First-principles data

Q: What does HSE06 hybrid DFT give for monoclinic Pt2SnS6 (#12)?
A: The computed least direct gap is 2.26 eV, the computed band gap with spin-orbit coupling is 1.96 eV and the computed least direct gap with spin-orbit coupling is 2.27 eV.

Task: estimate the HSE06 hybrid DFT result for monoclinic Tl2HgAuCl6 (#12).
Answer: computed least direct gap 1.55 eV and computed band gap with spin-orbit coupling 1.50 eV

Task: estimate the HSE06 hybrid DFT result for Rb2Bi2S3F2 (C2/m).
Answer: computed least direct gap 2.13 eV, computed band gap with spin-orbit coupling 1.35 eV and computed least direct gap with spin-orbit coupling 1.38 eV

Q: What does HSE06 hybrid DFT give for tetragonal K2PbCdCl6 (#99)?
A: The computed least direct gap is 4.09 eV, the computed band gap with spin-orbit coupling is 3.00 eV and the computed least direct gap with spin-orbit coupling is 3.36 eV.